DFT results

Sn2Ge2Se2STe (No. 6) was studied in LDA, where its unit cell volume (8 atoms) equals 195.2 Å³ and its volume per atom equals 24.40 Å³. layered VLiO2 (No. 166) was studied in rVV10, where its unit-cell volume (hexagonal axes, 12 atoms) equals 106.9 Å³ and its volume per atom equals 8.910 Å³. MgHg3Te4 (Amm2) was studied in vdW-DF, where its unit cell volume (16 atoms) equals 619.5 Å³ and its volume per atom equals 38.72 Å³. Within SevenNet-0 (machine-learned potential), GaNiV4 (No. 65) is found to have a volume of the unit cell of 160.6 Å³, a number of atoms in the cell of 12 and a volume per atom of 13.38 Å³. Within revPBE, MoCrC2 (No. 123) is found to have a cell volume V (Z = 1) of 39.38 Å³ and a volume per atom of 9.845 Å³. LiSr2Pt (Fm-3m) was studied in PBE, where its cell volume equals 439.7 Å³ and its number of formula units Z equals 4. Co2BaGeO6 (No. 63) was studied in r2SCAN+U, where its conventional cell volume (Z = 4) equals 519.6 Å³. Within r2SCAN+U, Ca2CrTaO6 (C2/m) is found to have a unit cell volume of 231.0 Å³ and a number of formula units Z of 2. Within PET-OMAD-S (machine-learned potential), Zn2BeSTe2 (No. 186) is found to have a unit cell volume (12 atoms) of 276.8 Å³. ordered In0.5Al0.5N (No. 166) was studied in MACE-MPA-0 (machine-learned potential), where its cell volume V (hexagonal axes) equals 128.7 Å³ and its number of atoms in the cell equals 12. Sn3Cu7Ni2 (No. 44) was studied in r2SCAN+rVV10, where its unit cell volume (24 atoms) equals 322.4 Å³. Within PBEsol, SnNbBa2O6 (No. 87) is found to have a cell volume V of 292.5 Å³ and a number of atoms in the cell of 20.